Computed values

Formula; Space group; System; Theory; Result
nickel arsenic sulfide; Pmn21; -; r2SCAN; "elastic constant C11 175 GPa; elastic constant C12 73.7 GPa; elastic constant C13 60.6 GPa; elastic constant C22 180 GPa; elastic constant C23 58.6 GPa; elastic constant C33 199 GPa"
CrFe2Rh; I4/mmm; -; r2SCAN; "Js 0.63 T; Fermi-level spin polarization -59 %"
Rb4TlY3O8; R-3m; -; r2SCAN; volume per atom 17.0 Å3/atom
CaMg2F6; C2/m; -; r2SCAN0; magnetization M 0.00 μB per atom
La2WN4; Fddd; 300 K; r2SCAN; "phonon frequency below which 50% of the heat is carried 49 cm⁻¹; phonon frequency below which 90% of the heat is carried 136 cm⁻¹"
ordered Zr0.5Ti0.5Rh; P4/mmm; -; r2SCAN; "Zr-4d N(EF) per eV per Zr atom 1.42; Ti-3d N(EF) per eV per Ti atom 0.84; Rh-4d N(EF) per eV per Rh atom 0.44"
Sr2Cu2ThS5 (10-1); C2/m; -; r2SCAN; E_vac − E_VBM 5.13 eV
Ba2ZnIn3; Cm; -; PET-MAD-S 1.6 (machine-learned potential); formation energy per atom -0.57 eV/atom
Fr6PoO6; R-3; -; r2SCAN+rVV10; "energy above the convex hull 0.0 meV per atom; density ρ 8.20 g/cm^3; ΔEf with SOC -1.292 eV/atom"
Y2Te3; R-3m; Mg on Y's site, in the growth that favours it most; r2SCAN+rVV10 with HSE06 band edges; defect formation energy E^f for a mid-gap Fermi level 0.70 eV
BaIn5; Cmmm; -; r2SCAN; "ε2^inter(0.5 eV) 107; ε2^inter(0.75 eV) 71; ε2^inter(1 eV) 60; ε2^inter(1.25 eV) 47; ε2^inter(1.5 eV) 48; ε2^inter(2 eV) 20"
SrAu4Zn6; P-6m2; -; r2SCAN; "L* value 92; a* (CIELAB colour) -1; b* 2; chroma C* 2"
LaY2ScS4; P2/m; -; r2SCAN; "elastic constant C44 74.2 GPa; elastic constant C55 74.8 GPa; elastic constant C66 49.5 GPa; elastic constant C15 -34.6 GPa; elastic constant C25 33.8 GPa; elastic constant C35 0.1 GPa"
ordered Rb0.5Li0.5Br; P4/nmm; -; r2SCAN; formation energy per atom -1.95 eV/atom
MnIF; P21/c; -; r2SCAN+U+rVV10; "in-plane conduction-band effective mass 5.2 mₑ; DOS effective mass md* of the conduction band 8.8 mₑ; effective conduction band density of states (300 K) 6.5e+20 cm^-3; gap to the next-higher conduction band in the same spin channel 0.00 eV; effective mass (holes) 7.4 mₑ; in-plane mh* 5.5 mₑ"
BaMgS2; P4/nmm; -; r2SCAN+rVV10; "mean atoms-in-molecules (AIM) charge on Ba 1.51 e; mean atoms-in-molecules (AIM) charge on Mg 1.68 e; mean atoms-in-molecules (AIM) charge on S -1.59 e"
Sc5Pd6Al; Immm; -; r2SCAN; "width of the hyperbolic region 0.00 eV; absorptive part ε2 of the interband dielectric function averaged from 800 to 2500 nm 26"
Sc3ZnAl3Si2; P-62m; -; mTASK; computed band gap 0.00 eV
MgAgAl3; P21/m; -; r2SCAN; "unscreened Drude ħω_p 5.88 eV; minimum unscreened plasma energy over polarizations 5.57 eV; lowest volume plasmon energy Ep 13.43 eV; −ε′/ε″ (633 nm) 0.80; fraction of incident sunlight absorbed by an opaque specimen 22 %; visible transmittance T_vis at a film thickness of 10 nm 12 %"
ordered Sn0.5Ge0.5Se0.5Te0.5; R3m; -; mBJ; CBM effective mass 0.27 mₑ
Sr2CuZrSe5; Cmc21; -; r2SCAN+rVV10; volume per atom 24.7 Å3/atom
Fr2AgMoCl6; Fm-3m; -; r2SCAN+U+rVV10 shifted to the HSE06 gap; "threshold energy for direct absorption of 10 per micrometer 3.71 eV; coefficient of direct absorption for 589 nm light 0.00 per μm; ideal solar conversion efficiency of a 0.5 micron thick PV cell without phonon-assisted absorption 1.1 %"
KInO2; R-3m; -; HSE06; computed band gap 3.81 eV
Al3CrO6; Pc; -; r2SCAN+U; "ratio of bulk modulus to shear modulus 1.65; speed of sound (longitudinal) 10.2 km s⁻¹; shear sound velocity 5.93 km s⁻¹; mean sound speed 6.58 km s⁻¹; θD 948 K; κph,min 2.9 W/(m·K)"